First-principles data

Compound	Symmetry	Theory	Result
CdMgSeTe	R3m	DFT (r2SCAN)	unit cell volume (hexagonal axes) 369.6 Å³; number of formula units Z 3
potassium sodium copper selenide (KNaCu2Se2)	P-3m1	hybrid DFT (HSE06)	unit cell volume 134.0 Å³; number of atoms in the cell 6